According to HSE06+D3(BJ), Sn₃Hf₂S₁₀ in P-3m1 has a calculated band gap of 1.96 eV. At the r2SCAN+rVV10 level, a-Te-Se-Ge (38 at.% Se and 18 at.% Ge, balance Te) (remark: a learned potential made the glass; this method failed its lab check; its conductivities tend to be low) shows a Allen-Feldman thermal conductivity (600 K) of 0.129 W/(m K). At the DFT (r2SCAN) level, ordered K₀.₅Na₀.₅MgSi₂O₅F in C2/m shows an electron Frohlich coupling of 3.18, an electron polaron binding of 186 meV, an electron polaron mass of 0.99 m_e, a hole Frohlich coupling of 13.0 and a mean longitudinal polar phonon of 56 meV. At the DFT (r2SCAN) level, VCrIrPt in Pmmm shows a calculated band gap of 0.00 eV. At the DFT (r2SCAN) level, Al₂Rh₂CoFeHf₂ in P-4m2 shows a log moment slope with log volume of 1.35 and a hydrostatic bulk modulus of 191 GPa. According to DFT (r2SCAN), YAu3Al7 in R-3c has a states at Fermi level with spin-orbit coupling of 0.17 per eV per atom. At the DFT (r2SCAN) level, La4FeZn in C2/c shows a formation energy of -0.01 eV per atom. According to DFT (r2SCAN), AuAgSc₂ in Fm-3m has a shear modulus of 39.1 GPa, a Young's modulus of 104 GPa, a Poisson ratio of 0.33, a density of 8.38 g/cm³, a hydrostatic bulk modulus of 104 GPa and a universal anisotropy index of 0.72.